DFT results

ScTe (P63/mmc) | r2SCAN meta-GGA | elastic compliance sum S$_{11}$ + S$_{12}$ at 0 K: 11.9 1/TPa | 0 K compliance matrix element S$_{13}$: -6.31 1/TPa | 0 K compliance matrix element S$_{33}$: 16.5 1/TPa
benitoite-type BaSi$_{4}$O$_{9}$ | r2SCAN meta-GGA | elastic compliance sum S$_{11}$ + S$_{12}$ at 0 K: 3.82 1/TPa | 0 K compliance matrix element S$_{13}$: -1.16 1/TPa | 0 K compliance matrix element S$_{33}$: 4.00 1/TPa
MnP-type PdSi (Pnma) | r2SCAN meta-GGA | 0 K compliance matrix element S$_{11}$: 6.04 1/TPa | 0 K compliance matrix element S$_{22}$: 12.1 1/TPa | 0 K compliance matrix element S$_{33}$: 7.24 1/TPa | 0 K compliance matrix element S$_{12}$: -3.76 1/TPa | 0 K compliance matrix element S$_{13}$: -0.42 1/TPa | 0 K compliance matrix element S$_{23}$: -5.36 1/TPa